Crystal	Symmetry	Functional	Result
GdRhSi	Pnma	r2SCAN	unit cell volume 218.8 Å³; number of formula units Z 4
rhombohedral NiMnCr2O6	R3	r2SCAN	unit cell volume (hexagonal axes) 284.7 Å³; number of formula units Z 3
rhombohedral MgSn(BO3)2	R-3	r2SCAN	unit cell volume (hexagonal axes) 286.8 Å³; number of atoms in the cell 30; volume per atom 9.560 Å³
tetragonal V4CrCo	P4/mmm	r2SCAN	unit cell volume 75.36 Å³; number of atoms in the cell 6
monoclinic Tl2MoO6	C2/c	r2SCAN	unit cell volume (Z = 4) 486.4 Å³
AlGa4NP4	R3m	r2SCAN	unit cell volume (hexagonal axes, Z = 3) 546.8 Å³
B2 HfCo	Pm-3m	PBEsol	unit cell volume (Z = 1) 30.45 Å³
trigonal Pb5MgSe3Te3	P3m1	PBEsol	unit cell volume (12 atoms) 351.8 Å³; volume per atom 29.32 Å³
Ga2InAs3	P3m1	GFN1-xTB (tight binding)	unit cell volume (Z = 1) 147.3 Å³
TlNdSe2	R-3m	r²SCAN+rVV10	unit cell volume (hexagonal axes, 12 atoms) 364.4 Å³
cubic NbPtIn	F-43m	r2SCAN	unit cell volume 242.6 Å³; number of atoms in the cell 12; volume per atom 20.22 Å³
rhombohedral Sb2SeTe2	R3m	PET-OMAD-S+D3(BJ) (machine-learned potential)	unit cell volume (hexagonal axes) 417.7 Å³; number of formula units Z 3